DFT results

## V2Rh3Pd [Cmmm]
r²SCAN results
ε2^inter(0.5 eV): 80
ε2^inter(0.75 eV): 75
ε2^inter(1 eV): 69
ε2^inter(1.25 eV): 68
ε2^inter(1.5 eV): 60
ε2^inter(2 eV): 44

## Li3Sc3Ag3Al2Ga [Imm2], +0.5% biaxial strain in the (001) plane
PBEsol results
lowest zone-center optical phonon frequency (negative if imaginary): 70.39 cm⁻¹

## Y2NiTe [Cmcm]
r²SCAN results
abs. cross section per particle volume (small sphere in water, 400–700 nm): 16 μm²/μm³
abs. cross section per particle volume (small sphere in water, 700–1350 nm): 8.4 μm²/μm³

## C20H28Na2O26Zn [C2/m]
HSE06 results
computed energy band gap: 3.56 eV

## CsPO2S [P-1]
r2SCAN+rVV10 results
mean onsite force constant of the cesium atoms: 32 N/m
mean onsite force constant of the phosphorus atoms: 786 N/m
mean onsite force constant of the oxygen atoms: 345 N/m
mean onsite force constant of the sulfur atoms: 172 N/m

## Zr6C5 [C2/m]
r²SCAN results
average Bader volume of Zr: 13.7 Å3
average Bader volume of C: 15.1 Å3

## Rb3BiSc2Se6 [C2/m]
r2SCAN shifted to the HSE06 gap with spin–orbit coupling results
index of refraction at 589 nm for light polarized perpendicular to the ab-plane: 2.57
refractive index nb at 589 nm: 2.95
na(589 nm): 2.97

## Sr2PtIrO6 [C2/m]
r²SCAN results
ratio of bulk modulus to shear modulus: 2.93
longitudinal wave velocity: 4.88 km s⁻¹
transverse acoustic velocity: 2.36 km s⁻¹
average sound velocity: 2.66 km s⁻¹
Debye temperature (ΘD): 331 K
minimum phonon thermal conductivity: 0.94 W/(m·K)

## Co2RhSi [P42/mnm]
r²SCAN results
formation energy per atom: -0.23 eV per atom

## SrPS4 [P-1]
r2SCAN+rVV10 results
electron density-of-states effective mass: 5.6 m0
300 K effective density of conduction-band states NC: 3.4e+20 cm⁻³
energy separation between the two lowest conduction bands: 0.47 eV
mh: 0.95 m0
hole DOS mass mdh: 1.0 m0
effective density of states for holes at T = 300 K: 2.7e+19 cm⁻³

## Mg2ZnSe2S [Cmc21], missing S atom, in the growth regime where the defect forms most readily
r2SCAN with HSE06 band edges results
defect formation energy at mid-gap: 2.23 eV

## γ-Mg2GeO4 (111) grown on trigonal titanium disulfide (0001)
r2SCAN+rVV10 results
shortest distance across the interface: 1.60 Å